Calculated properties

At the DFT (r2SCAN) level, Ba5IrAg in C2/c shows an E_hull of 47 meV atom⁻¹, an atomisation energy per atom of 3.06 eV/atom, a Fermi-level density of states of 0.62 per eV per atom, a band-structure Sommerfeld coefficient γ_band of 10.22 mJ/(mol K²), a mass density of 4.58 g/cm³ and a SOC-corrected formation energy of -0.161 eV/atom.

According to DFT (r2SCAN), Y4N3S in R-3m, rhombohedral has an E_hull of 1 meV atom⁻¹, an atomisation energy per atom of 6.26 eV/atom, a Fermi-level density of states of 0.17 per eV per atom, a band-structure Sommerfeld coefficient γ_band of 3.20 mJ/(mol K²) and a mass density of 5.52 g/cm³.

According to DFT (r2SCAN), GaAg2CaS4 in I-42m, tetragonal has an E_hull of 61 meV atom⁻¹, an atomisation energy per atom of 3.71 eV/atom, a Fermi-level density of states of 0.31 per eV per atom, a band-structure Sommerfeld coefficient γ_band of 5.84 mJ/(mol K²) and a mass density of 4.51 g/cm³.

At the DFT (r2SCAN) level, Sn3In4AuBa2 in P-4m2, tetragonal shows an E_hull of 64 meV atom⁻¹, an atomisation energy per atom of 3.17 eV/atom, a Fermi-level density of states of 0.35 per eV per atom, a band-structure Sommerfeld coefficient γ_band of 8.3 mJ/(mol K²), a mass density of 7.06 g/cm³ and a SOC-corrected formation energy of -0.486 eV/atom.

At the DFT (r2SCAN) level, Ag2LaAs2 in I4/mmm, tetragonal shows an E_hull of 122 meV atom⁻¹, an atomisation energy per atom of 3.73 eV/atom, a Fermi-level density of states of 0.43 per eV per atom, a band-structure Sommerfeld coefficient γ_band of 5.05 mJ/(mol K²) and a mass density of 7.74 g/cm³.

At the DFT (r2SCAN) level, Ga3Ir4MgCa2 in P-4m2, tetragonal shows an E_hull of 30 meV atom⁻¹, an atomisation energy per atom of 4.88 eV/atom, a Fermi-level density of states of 0.31 per eV per atom, a band-structure Sommerfeld coefficient γ_band of 7.3 mJ/(mol K²), a mass density of 9.79 g/cm³ and a SOC-corrected formation energy of -0.563 eV/atom.

At the DFT (r2SCAN) level, Pd4Ti3 in R-3, rhombohedral shows an E_hull of 42 meV atom⁻¹, an atomisation energy per atom of 4.91 eV/atom, a Fermi-level density of states of 0.80 per eV per atom, a band-structure Sommerfeld coefficient γ_band of 13.16 mJ/(mol K²) and a mass density of 8.69 g/cm³.

According to DFT (r2SCAN), Ba3AgZn3 in C2/m has an E_hull of 36 meV atom⁻¹, an atomisation energy per atom of 2.11 eV/atom, a Fermi-level density of states of 0.89 per eV per atom, a band-structure Sommerfeld coefficient γ_band of 14.63 mJ/(mol K²) and a mass density of 5.21 g/cm³.

At the DFT (r2SCAN) level, Sn2AgLa5 in I4/mmm, tetragonal shows an E_hull of 116 meV atom⁻¹, an atomisation energy per atom of 4.14 eV/atom, a Fermi-level density of states of 1.02 per eV per atom, a band-structure Sommerfeld coefficient γ_band of 19.20 mJ/(mol K²), a mass density of 7.05 g/cm³ and a SOC-corrected formation energy of -0.507 eV/atom.

According to DFT (r2SCAN), Y5Ru3Ga2 in I213 has an E_hull of 0.0 meV atom⁻¹, an atomisation energy per atom of 5.05 eV/atom, a Fermi-level density of states of 0.57 per eV per atom, a band-structure Sommerfeld coefficient γ_band of 13.4 mJ/(mol K²) and a mass density of 6.70 g/cm³.

According to DFT (r2SCAN), NiCaSi3 in Cmmm, orthorhombic has an E_hull of 12 meV atom⁻¹, an atomisation energy per atom of 4.64 eV/atom, a Fermi-level density of states of 0.28 per eV per atom, a band-structure Sommerfeld coefficient γ_band of 3.30 mJ/(mol K²) and a mass density of 3.65 g/cm³.

At the DFT (r2SCAN) level, ZnAu2SrGe in Imm2, orthorhombic shows an E_hull of 46 meV atom⁻¹, an atomisation energy per atom of 3.32 eV/atom, a Fermi-level density of states of 0.35 per eV per atom, a band-structure Sommerfeld coefficient γ_band of 4.20 mJ/(mol K²), a mass density of 9.57 g/cm³ and a SOC-corrected formation energy of -0.528 eV/atom.

At the DFT (r2SCAN) level, PdIrSc2 in P4/mmm, tetragonal shows an E_hull of 17 meV atom⁻¹, an atomisation energy per atom of 5.84 eV/atom, a Fermi-level density of states of 0.47 per eV per atom, a band-structure Sommerfeld coefficient γ_band of 4.40 mJ/(mol K²), a mass density of 9.38 g/cm³ and a SOC-corrected formation energy of -1.013 eV/atom.

At the DFT (r2SCAN) level, In8Pd3Ba3 in Immm, orthorhombic shows an E_hull of 45 meV atom⁻¹, an atomisation energy per atom of 3.29 eV/atom, a Fermi-level density of states of 0.28 per eV per atom, a band-structure Sommerfeld coefficient γ_band of 9.2 mJ/(mol K²) and a mass density of 7.26 g/cm³.

At the DFT (r2SCAN) level, PtRhLa2 in P21/m, monoclinic shows an E_hull of 10 meV atom⁻¹, an atomisation energy per atom of 5.78 eV/atom, a Fermi-level density of states of 0.53 per eV per atom, a band-structure Sommerfeld coefficient γ_band of 5.04 mJ/(mol K²), a mass density of 9.76 g/cm³ and a SOC-corrected formation energy of -1.011 eV/atom.

At the DFT (r2SCAN) level, Ni4ZrHf2Ge2Si2 in Immm, orthorhombic shows an E_hull of 0.0 meV atom⁻¹, an atomisation energy per atom of 5.76 eV/atom, a Fermi-level density of states of 0.18 per eV per atom, a band-structure Sommerfeld coefficient γ_band of 4.6 mJ/(mol K²), a mass density of 9.33 g/cm³ and a SOC-corrected formation energy of -0.841 eV/atom.